Formula & Symmetry & Method & Result \\
\hline
tetragonal ZnCdAl intermetallic & #99 & PBE+D3(BJ) & unit cell volume 54.85 Å³; number of atoms in the cell 3 \\
trigonal Ge$_{3}$Si & #164 & r2SCAN+rVV10 & cell volume 175.8 Å³; number of formula units Z 2; volume per atom 21.97 Å³ \\
triclinic FePO$_{4}$ & #2 & r2SCAN+U & unit cell volume 139.2 Å³; number of atoms in the cell 12 \\
Cu3Ge & Pm-3m & DFT (PBEsol) & unit-cell volume 49.03 Å³; number of formula units Z 1 \\
trigonal calcium magnesium beryllium nitride CaMgBe$_{4}$N$_{4}$ & #164 & DFT (r2SCAN) & cell volume (Z = 1) 83.10 Å³ \\
rhombohedral Cd$_{5}$HgSSe$_{5}$ & #146 & DFT (r2SCAN) & unit cell volume (hexagonal axes) 1024 Å³; number of formula units Z 3 \\
cubic ScNiCuZn intermetallic & #216 & DFT (PBEsol) & unit cell volume 218.5 Å³; number of formula units Z 4; volume per atom 13.66 Å³ \\
K3Au3Sb2 & R-3m & r2SCAN+rVV10 & unit cell volume (hexagonal axes) 706.6 Å³; number of formula units Z 3; volume per atom 29.44 Å³ \\
hexagonal HoPdSn intermetallic & #189 & DFT (r2SCAN) & unit cell volume 192.0 Å³; number of atoms in the cell 9 \\
monoclinic strontium aluminum titanium oxide SrAl$_{2}$TiO$_{6}$ & #15 & DFT (PBEsol) & cell volume 527.2 Å³; number of atoms in the cell 40; volume per atom 13.18 Å³ \\
AgHgO2 & P21/c & DFT (r2SCAN) & unit cell volume (Z = 2) 121.3 Å³ \\
TiMoAl4 & Amm2 & DFT (PBE) & cell volume 186.4 Å³; number of atoms in the cell 12 \\
Pb3S2Se & Cmcm & DFT (PBEsol) & volume of the unit cell 774.5 Å³; number of atoms in the cell 24 \\
trigonal manganese aluminum germanide Mn$_{2}$Al$_{2}$Ge & #164 & MACE-MPA-0 (machine-learned potential) & volume of the unit cell (Z = 1) 76.05 Å³ \\
LiSc2NbO6 & R3 & MACE-MPA-0 (machine-learned potential) & unit cell volume (hexagonal axes) 360.3 Å³; number of atoms in the cell 30; volume per atom 12.01 Å³ \\
AlIn5SbAs5 & P1 & hybrid DFT (HSE06) & unit cell volume (12 atoms) 348.0 Å³ \\
LiBaSF & P4/nmm & DFT (r2SCAN) & volume of the conventional unit cell (Z = 2) 159.4 Å³; volume per atom 19.92 Å³ \\
trigonal Pb$_{2}$SnSSe$_{2}$ & #164 & optB86b-vdW & volume of the unit cell (6 atoms) 165.0 Å³ \\
HfAgAu4 & C2/m & DFT (r2SCAN) & cell volume 216.1 Å³; number of atoms in the cell 12 \\
B2 BaSe & - & PET-OMAD-S (machine-learned potential) & unit cell volume (2 atoms) 60.43 Å³ \\
hexagonal hafnium germanide Hf$_{5}$Ge$_{3}$ & #193 & DFT (r2SCAN) & unit cell volume (16 atoms) 303.4 Å³; volume per atom 18.96 Å³ \\
Sr2CeIrO6 & P21/c & DFT (r2SCAN) & unit cell volume 282.4 Å³; number of formula units Z 2 \\
trigonal Te & - & DFT (LDA) & volume of the conventional unit cell (3 atoms) 92.77 Å³ \\
monoclinic Bi$_{2}$InS$_{4}$I & #12 & DFT (PBEsol) & unit cell volume 424.9 Å³; number of formula units Z 2; volume per atom 26.55 Å³ \\